Calculated properties

Calculations on VTaC₂ [R-3m, no. 166] with GGA-PBE yield a unit cell volume (hexagonal axes) of 122.4 Å³ and a number of atoms in the cell of 12.
Calculations on WCr₃O₁₂ [Pm, no. 6] with r²SCAN+rVV10 yield a unit cell volume (Z = 1) of 186.6 Å³.
Calculations on CuSn₂GaO₄ [C2/m, no. 12] with HSE06 yield a unit cell volume (16 atoms) of 230.2 Å³.
With r²SCAN+rVV10, we obtain for SnNbS₂ [R-3m, no. 166] a unit cell volume (hexagonal axes) of 252.4 Å³ and a number of atoms in the cell of 12.
Calculations on FeSnF6 [P-1] with r²SCAN+U yield a unit cell volume of 109.9 Å³ and a number of formula units Z of 1.
With GGA-PBEsol, we obtain for Ba₂IrAgC [P4/mmm, no. 123] a unit cell volume of 127.9 Å³ and a number of atoms in the cell of 5.
With GGA-PBEsol, we obtain for TiCoGe [P6₃mc, no. 186] a unit cell volume (6 atoms) of 81.26 Å³.
With r²SCAN+rVV10, we obtain for CsAsO₂ [Cc, no. 9] a unit cell volume of 357.0 Å³ and a number of atoms in the cell of 16.
With LDA, we obtain for Zr₂SnSe₃Te₃ [P3m1, no. 156] a unit cell volume of 243.7 Å³ and a number of formula units Z of 1.
Calculations on HfNbO4 [Pc] with GGA-PBEsol yield a unit cell volume of 127.6 Å³ and a number of formula units Z of 2.
Calculations on AuGeAs [P3m1, no. 156] with optB86b-vdW yield a unit cell volume (Z = 1) of 58.42 Å³.
With WC, we obtain for B1 LiCl a unit cell volume (Z = 4) of 130.9 Å³.
Calculations on Sc₂SiS [R-3m, no. 166] with PET-OMAD-S (machine-learned potential) yield a unit cell volume (hexagonal axes) of 220.7 Å³ and a number of atoms in the cell of 12.
Calculations on Zr4S2Se5Te [P3m1] with rVV10 yield a unit cell volume (12 atoms) of 310.8 Å³.
Calculations on BaSb2O6 [P-31m] with PBE0 yield a unit cell volume of 141.8 Å³, a number of formula units Z of 1 and a volume per atom of 15.76 Å³.
With r²SCAN, we obtain for Sc₂InB₃ [R-3m, no. 166] a unit cell volume (hexagonal axes) of 499.3 Å³ and a number of formula units Z of 6.
With AM05, we obtain for Cs₂MoBr₆ [Fm-3m, no. 225] a unit cell volume (36 atoms) of 1204 Å³.
Calculations on MoSeTe [C2/m] with r²SCAN+D3(BJ) yield a unit cell volume of 281.3 Å³, a number of formula units Z of 4 and a volume per atom of 23.44 Å³.
Calculations on Fe₂Co₅Ni [I4/mmm, no. 139] with r²SCAN yield a unit cell volume (Z = 2) of 176.0 Å³.
With vdW-DF2, we obtain for YInAlN₃ [C2/m, no. 12] a unit cell volume (24 atoms) of 313.1 Å³.
Calculations on Mg₆Sb₃As [R-3m, no. 166] with GGA-PBEsol yield a unit cell volume (hexagonal axes) of 820.3 Å³ and a number of formula units Z of 3.
Calculations on TlYV2O8 [I-4m2] with r²SCAN yield a unit cell volume (24 atoms) of 316.8 Å³.
With PET-OMat-S (machine-learned potential), we obtain for Cd₄Se₂STe [Amm2, no. 38] a unit cell volume of 487.7 Å³ and a number of formula units Z of 2.
With MS-PBEl, we obtain for Zr₂NbN [P6₃/mmc, no. 194] a unit cell volume of 134.7 Å³ and a number of formula units Z of 2.